We ran r²SCAN on Sb3O4Cl in P2/c and found that its unit cell volume is 293.6 Å³ and its number of atoms in the cell is 16.
We ran r²SCAN on LaAl3C3 in P-6m2 and found that its unit cell volume (Z = 1) is 92.82 Å³ and its volume per atom is 13.26 Å³.
When AcLi3As2 in P-3m1 is calculated with r2SCAN+SOC, the unit cell volume (Z = 1) is 123.0 Å³ and the volume per atom is 20.51 Å³.
When LiFeCr4O8 in F-43m is calculated with r2SCAN+U, the unit cell volume (Z = 4) is 569.5 Å³.
When In2AlN3 in P-3m1 is calculated with GGA-PBEsol, the unit cell volume is 66.78 Å³ and the number of atoms in the cell is 6.
When Zr5SnSi2 in I4/mcm is calculated with r²SCAN, the unit cell volume (32 atoms) is 650.9 Å³.
When MnPbNa2Br6 in R3 is calculated with r2SCAN+U+rVV10, the unit cell volume (hexagonal axes) is 888.9 Å³ and the number of atoms in the cell is 30.
We ran PET-OMAD-S (machine-learned potential) on HfPd2Te6 in R-3 and found that its unit cell volume (hexagonal axes, Z = 3) is 698.8 Å³.
When PbGe in P3m1 is calculated with LAK, the unit cell volume (Z = 3) is 201.7 Å³ and the volume per atom is 33.62 Å³.
We ran PET-OMAD-S (machine-learned potential) on ordered Hf1.5Zr0.5Ga in Fmm2 and found that its unit cell volume is 462.6 Å³ and its number of atoms in the cell is 24.
When SnCr8Pb7O32 in P1 is calculated with r²SCAN, the unit cell volume (Z = 1) is 705.1 Å³ and the volume per atom is 14.69 Å³.
When AlAsSe3 in P2_1 is calculated with r2SCAN+rVV10, the unit cell volume (Z = 4) is 510.0 Å³.
We ran GGA-PBE on Ti3Hf4C3N4 in I4mm and found that its unit cell volume is 315.5 Å³, its number of formula units Z is 2 and its volume per atom is 11.27 Å³.
We ran r²SCAN on InSn2ICl4 in I4/mcm and found that its unit cell volume is 1073 Å³ and its number of formula units Z is 4.
When RhRu in R-3m is calculated with GGA-PBE, the unit cell volume (hexagonal axes, Z = 3) is 83.69 Å³.
We ran GGA-PBE on CaCdC2O6 in R-3 and found that its unit cell volume (hexagonal axes) is 370.1 Å³, its number of atoms in the cell is 30 and its volume per atom is 12.34 Å³.
When La in C2/m is calculated with r2SCAN+rVV10, the unit cell volume is 1782 Å³ and the number of atoms in the cell is 48.
We ran r2SCAN+U on InMnCuO4 in P2/m and found that its unit cell volume is 163.0 Å³ and its number of formula units Z is 2.
We ran GGA-PBE on GeSi7 in Cmm2 and found that its unit cell volume is 351.4 Å³, its number of formula units Z is 2 and its volume per atom is 21.96 Å³.
When Mg2B in P-3m1 is calculated with PET-OMat-S (machine-learned potential), the unit cell volume (6 atoms) is 95.32 Å³ and the volume per atom is 15.89 Å³.
When CoMoTiZr in P4mm is calculated with GGA-PBEsol, the unit cell volume (Z = 1) is 61.62 Å³.
When Gd2O3 in R-3c is calculated with GGA-PBEsol, the unit cell volume (hexagonal axes) is 448.7 Å³ and the number of atoms in the cell is 30.
We ran r2SCAN+rVV10 on C14H14Cl2Sn in C2/c and found that its unit cell volume is 1328 Å³, its number of formula units Z is 4 and its volume per atom is 10.71 Å³.
When CoNi in P4/nmm is calculated with MACE-MPA-0 (machine-learned potential), the unit cell volume (Z = 2) is 43.77 Å³ and the volume per atom is 10.94 Å³.
We ran GGA-PBE on UCsTeSe in R-3m and found that its unit cell volume (hexagonal axes) is 878.4 Å³ and its number of atoms in the cell is 24.
We ran LDA on PdSe2F in C222_1 and found that its unit cell volume is 288.2 Å³, its number of formula units Z is 4 and its volume per atom is 18.02 Å³.
We ran r²SCAN on InMg2SbN4 in Pc and found that its unit cell volume (Z = 2) is 223.4 Å³.
We ran r²SCAN on LiP3O8 in C2/m and found that its unit cell volume (Z = 2) is 266.1 Å³.
When K3Ba2Bi3 in I4cm is calculated with r2SCAN+rVV10, the unit cell volume is 1384 Å³ and the number of atoms in the cell is 32.
When Hf3Ru2Pd in P4/mmm is calculated with MACE-MPA-0 (machine-learned potential), the unit cell volume (6 atoms) is 105.3 Å³.
We ran HISS+SOC on Ag2ThSr2S5 in C2/m and found that its unit cell volume (20 atoms) is 487.8 Å³.
When Mg2Pd2Ag3Au9 in C2 is calculated with PET-OMat-S (machine-learned potential), the unit cell volume (Z = 2) is 558.4 Å³ and the volume per atom is 17.45 Å³.